DFT results

Compound, Symmetry, Theory, E_hull [meV/atom], E_coh [eV/atom], Density ρ [g/cm3]
Na3AsBr6, P21/c, r²SCAN+rVV10, 43, 2.76, 3.81